AgCu$_{2}$AsTe$_{4}$ [I-42m, No. 121]
functional: r2SCAN meta-GGA
magnetic moment: 0.00 μB per formula unit